Computed values

crystal  symmetry  method  result
C6Te2F12  P21/c  r²SCAN+rVV10  nearest neighbours (C–F) 1.34 Å; nearest neighbours (C–C) 1.52 Å; nearest neighbours (C–Te) 2.18 Å
ScMg2Ni  I4/mmm  DFT (r2SCAN)  nearest neighbours (Sc–Ni) 2.64 Å; nearest neighbours (Mg–Ni) 2.72 Å; nearest neighbours (Mg–Mg) 3.15 Å
Rb2CeUO6  Fm-3m  DFT (r2SCAN)  nearest neighbours (U–O) 2.09 Å; nearest neighbours (Ce–O) 2.26 Å; nearest neighbours (Rb–O) 3.08 Å
Cs2CeFe2O6  R-3m  r²SCAN+U  nearest neighbours (Fe–O) 1.80 Å; nearest neighbours (Ce–O) 2.26 Å; nearest neighbours (Cs–O) 3.19 Å